DFT results

PBE predicts that ScInN2 (C2/m, no. 12) has a unit cell volume of 197.0 Å³ and a number of atoms in the cell of 16.

MACE-MPA-0 (machine-learned potential) gives BaCa3Ir2Ag2N2 (Fmmm, no. 69) a unit-cell volume of 861.2 Å³ and a number of formula units Z of 4.

r2SCAN predicts that BaCu4Se3 (P4/mmm) has a unit-cell volume (8 atoms) of 155.5 Å³ and a volume per atom of 19.44 Å³.

r2SCAN predicts that LiAl2B2 (R-3m, no. 166) has a volume of the unit cell (hexagonal axes, 60 atoms) of 717.0 Å³.

r2SCAN gives Ba7SrPd2Au6 (Fmm2, no. 42) a cell volume V of 2077 Å³ and a number of formula units Z of 4.

PBE predicts that BaHI (P4/nmm) has a unit cell volume (Z = 2) of 177.2 Å³.

PET-OMAD-S (machine-learned potential) predicts that Sr2GaNbO6 (I4/m) has a cell volume (Z = 2) of 243.3 Å³.

PBEsol predicts that La2Co2GaAs (Imm2) has a volume of the conventional unit cell (Z = 2) of 241.1 Å³.